compound	symmetry	system	experiment	theory	remark	result
Fe9Co2Mn	P4/mmm	-	-	DFT (LDA)	-	net moment 2.22 μB/atom
tetragonal intermetallic ZrTi3Cu2Au6	I4mm	-	-	DFT-r2SCAN	-	density of states within about 0.4 eV of the Fermi level 0.457 states/eV per atom; spin polarisation near the Fermi level 37.82 %; largest spin moment on one atom 0.668 μB; energy of mixing from Zr2CuAu3 and Ti2CuAu3 in the P4mm structure 3.688 meV/atom
monoclinic Ba2Co(OH)6	P2_1/c	-	-	r2SCAN+U	-	shear modulus 21.0 GPa; Young's modulus 54.4 GPa; Poisson ratio 0.30; density 4.53 g/cm³; hydrostatic bulk modulus 43.8 GPa; universal anisotropy index 1.1
glassy 31.6Ta2O5-52.6HfO2-15.8SiO2 (mol%)	-	-	-	r2SCAN+rVV10	a learned potential made the glass	density 7.478 g/cm³; Young's modulus 100.713 GPa; mean coordination of the cations 5.732; mean bond length 1.995 Å; formation energy -3.263 eV/atom
yellow-phase cesium lead iodide	-	-	-	r2SCAN+rVV10	-	electron mass (along b) 0.24 m_e; electron mass (along a) 1.1 m_e; electron mass (along c) 37 m_e
orthorhombic intermetallic ScZr2Cu3Al3(011) slab	Amm2	outermost layer Al, subsurface Cu and Sc and, on the other side, outermost layer ZrCuAl, subsurface Al, Cu and Zr	-	DFT-r2SCAN	-	mean surface energy 2.00 J/m²; mean tensile surface stress averaged over directions 1.1 N/m
triclinic C2H5KN3O3PS2	P-1	-	-	r2SCAN+rVV10	-	energy above hull 96 meV/atom; cohesive energy 4.38 eV/atom; density 1.92 g/cm³
orthorhombic magnesium copper oxide (MgCuO2)	Cmme	uniaxial strain ∥ [010]: -1.5%	-	PBEsol+U	-	density of states within about 0.2 eV of the Fermi level 0.244 states/eV per atom
rhombohedral RbTmS2 (10-11) on a tetragonal tin dioxide (100) substrate	-	-	-	r2SCAN+rVV10 with HSE06 band edges	4f levels left out	valence offset (film less substrate) 2.31 eV; conduction offset (film less substrate) 2.64 eV
TaSn3S8	P-3m1	-	-	r2SCAN+rVV10	doubtful: it includes the strain energy of another functional's geometry	energy of formation -0.72 eV/atom
NiHf2S4	Fd-3m	-	-	DFT-r2SCAN	-	field gradient's asymmetry (S) 0.00; quadrupole coupling size (S) 3.68 MHz; highest NQR line (S) 1.84 MHz
epsilon-tetramanganese nitride	-	-	saturation magnetisation 0.23 T (cubic, 298 K)	r2SCAN + SOC	-	spin magnetisation 1.08 T
Ta5Cr4Rh	P4/mmm	-	-	DFT-r2SCAN	-	mean Bader charge (Ta) 0.49 e; mean Bader charge (Cr) -0.29 e; mean Bader charge (Rh) -1.26 e
CdI2	R-3m	at 300 K	-	r2SCAN+rVV10	-	lattice thermal conductivity 0.95 W/(m K); isotopically pure lattice thermal conductivity 0.95 W/(m K); lattice thermal conductivity in 100 nm grains 0.81 W/(m K); lattice thermal diffusivity 0.83 mm²/s; isochoric heat capacity 1.14 MJ/(m³ K); heat capacity weighted anharmonic linewidth percent of frequency 6.3
Ga4SnSb2Te	I-42m	-	-	r2SCAN's bands fitted to HSE06's (with spin-orbit coupling)	-	band gap of the bands used, in HSE06 with spin-orbit coupling 0.63 eV
CaMgAg3AuIn2	R3m	R3m order with 50% unlike pairs	-	DFT-PBEsol	-	density 8.588 g/cm³; mean distance to the nearest neighbour 2.833 Å; lattice constant a 4.767 Å; lattice constant c 48.03 Å